First-principles data

With DFT-r2SCAN, we obtain for cubic MgNiPdY [F4̄3m] a calculated Eg of 0.00 eV.
Calculations on monoclinic BiN₃O₉ [P2₁/c] with DFT-HSE06 yield a calculated Eg of 5.11 eV.
Calculations on RbCdClF2 [P4mm] with DFT-HSE06 yield a calculated Eg of 5.01 eV.
With DFT-r2SCAN, we obtain for orthorhombic Ag₂GeS₄Si [Pmn2₁] a calculated Eg of 2.02 eV.
With r2SCAN+rVV10, we obtain for triclinic (C₄H₆O₆)(C₄H₄N₂) [P1] a calculated Eg of 3.07 eV.
With DFT-r2SCAN, we obtain for orthorhombic Ga₇Y₃Zn₂ [Cmmm] a calculated Eg of 0.00 eV.
With vdW-DF-C09, we obtain for rhombohedral Ga₂SSe [R3m] a calculated Eg of 1.28 eV.
Calculations on Rb3Ac3ZrO8 [R-3m] with DFT-HSE06 yield a calculated Eg of 4.02 eV.